* Sn2SiSeS3 [Cm]: PET-OMAD-S (machine-learned potential) volume of the unit cell 367.3 Å³, number of atoms in the cell 14, volume per atom 26.23 Å³
* tetragonal lanthanum dicarbide: DFT-PBEsol cell volume (Z = 2) 98.81 Å³
* PdScSi [Pnma, orthorhombic]: DFT-r2SCAN unit cell volume 198.4 Å³, number of formula units Z 4
* SnY2K2S6 [C2/m, monoclinic]: r2SCAN+rVV10 volume of the unit cell 590.5 Å³, number of atoms in the cell 22
* potassium yttrium pyrophosphate [P21/c, monoclinic]: DFT-r2SCAN volume of the unit cell 686.8 Å³, number of formula units Z 4
* NiY2SrO5 [Pbcm, orthorhombic]: r2SCAN+U cell volume V 506.2 Å³, number of atoms in the cell 36
* hafnium disulfide [Fm-3m, cubic]: PW91 cell volume V 240.9 Å³, number of formula units Z 4, volume per atom 20.07 Å³
* HgAg2SiSe3S [Cm, monoclinic]: DFT-HSE06 unit cell volume (16 atoms) 401.8 Å³, volume per atom 25.11 Å³
* Ga2Au2Sr [Fddd, orthorhombic]: DFT-r2SCAN unit cell volume (Z = 8) 911.0 Å³
* Sc2CO5 [Imm2, orthorhombic]: SevenNet-l3i5+D3(BJ) (machine-learned potential) unit cell volume (16 atoms) 185.4 Å³
* O3-type VNaS2: MACE-MPA-0 (machine-learned potential) unit cell volume (hexagonal axes, Z = 3) 216.1 Å³
* fluorite-type Ga2Au: PET-OMat-S (machine-learned potential) unit cell volume 238.0 Å³, number of formula units Z 4, volume per atom 19.83 Å³
* calcium hydride iodide [P4/nmm, tetragonal]: r2SCAN+D3(BJ) unit-cell volume (6 atoms) 140.6 Å³
* MnW2Si [Fm-3m]: DFT-PBEsol (remark: not the ground state) unit cell volume (16 atoms) 217.9 Å³
* ordered BeZn0.5Hg2.5S4 [C2, monoclinic]: DFT-r2SCAN unit-cell volume (32 atoms) 693.8 Å³
* W8Cu3Bi4RbO32 [P-1, triclinic]: DFT-r2SCAN volume of the conventional unit cell 659.5 Å³, number of formula units Z 1